Crystal; Space group; Theory; Result
Ge1 O4 Si1; I-4m2; DFT (r2SCAN); unit cell volume (12 atoms) 113.6 Å³
RuB2 (ruthenium diboride); Pmmn; HISS; "unit cell volume 52.31 Å³; number of atoms in the cell 6"
Cd6 Cu12 Ge5 Pb1 Te24; C2; HSEsol; "unit cell volume (96 atoms) 2711 Å³; volume per atom 28.24 Å³"
TiIrRuCu; Pmmm; DFT (r2SCAN); unit cell volume (4 atoms) 54.17 Å³
NaCl-type silver monoiodide; -; r2SCAN+D4; unit cell volume (8 atoms) 225.1 Å³
Pb4 S1 Se2 Te1; P4/mmm; DFT (r2SCAN); unit cell volume (8 atoms) 241.8 Å³
Li1 Rh1 Sn1 Zr1; F-43m; DFT (r2SCAN); "unit cell volume 267.4 Å³; number of formula units Z 4; volume per atom 16.71 Å³"
Fe1 In1 Ru1 Ta1; F-43m; r2SCAN+rVV10; "unit cell volume (16 atoms) 239.9 Å³; volume per atom 14.99 Å³"
Hf12Re5Os4Au5; Cmmm; DFT (r2SCAN); "unit cell volume 917.8 Å³; number of formula units Z 2; volume per atom 17.65 Å³"
D022 titanium trialuminide; -; PW91; "unit cell volume 127.7 Å³; number of formula units Z 2"
Ge1 Ti2; I4/mcm; DFT (r2SCAN); "unit cell volume 193.7 Å³; number of formula units Z 4"
La2 Mg1 O6 Zr1; P2_1/c; MACE-MPA-0 (machine-learned potential); "unit cell volume 272.6 Å³; number of formula units Z 2"